Calculated properties

Crystal  Symmetry  Theory  Bulk modulus B [GPa]
HfZrRuIr  F-43m  DFT (r2SCAN)  197
MoFeRhPt  I-4m2  DFT (r2SCAN)  251